First-principles data

When B2 CaPd is calculated with r²SCAN, the phonon energy below which half of the resistivity at 77 K lies is 7.3 meV.
When tetragonal La2O [P4/mmm] is calculated with r²SCAN, the phonon energy below which half of the resistivity at 77 K lies is 8.5 meV.